At the r2SCAN level, Cd1 Hg1 S1 Te1 [R3m, No. 160] shows an incompressibility of 47 GPa.

According to r2SCAN+rVV10, Ba2 La3 Te6 [C2/m, No. 12] has an incompressibility of 34 GPa.

At the r2SCAN+rVV10 level, Cs2 N4 O3 [Pmc21, No. 26] shows an incompressibility of 22 GPa.

According to r2SCAN+U, mercury(II) molybdate [Cmcm, No. 63] has an incompressibility of 18 GPa.

At the r2SCAN level, Cu3 Mn1 S2 Se2 [Cmm2, No. 35] shows an incompressibility of 40 GPa.

According to MACE-MPA-0 (machine-learned potential), BaPtSn2 [R-3m] has an incompressibility of 50 GPa.

According to Stillinger-Weber (force field), Cd5 S4 Te1 [R3m, No. 160] has an incompressibility of 58 GPa.

According to r2SCAN+U, V2SiO5 [Fddd] has an incompressibility of 200 GPa.

According to r2SCAN, Ga5 Mg1 Zn1 [P4/mmm, No. 123] has an incompressibility of 60 GPa.

According to r2SCAN+D4, rhodium(III) iodide [C2/m, No. 12] has an incompressibility of 20 GPa.

At the LAK level, gadolinium iron borate [R32, No. 155] shows an incompressibility of 171 GPa.

At the PET-OMat-S (machine-learned potential) level, Ga1 Nb1 [Cmcm, No. 63] shows an incompressibility of 147 GPa.